Calculated properties

[r²SCAN+rVV10] D022 titanium trialuminide, (110) facet: work function = 4.23 eV
[HSEsol] Sn3GeTe2S2Se4, nanosheet (remark: doubtful: this k-mesh is coarse for a metal): work function = 5.13 eV
[r²SCAN] MoSSe, Bi_{Mo} (next to 4 S and 2 Se) in a sheet, 25% Bi doping: work function = 5.51 eV
[GGA-PBEsol] Cu3Co (Pm-3m), (111) facet, film 6.1 angstroms in thickness: work function = 4.92 eV